Calculated properties

## cubic BaF2
HSE06@PBE results
computed band gap: 8.7 eV
experiment: band gap = 10.59 eV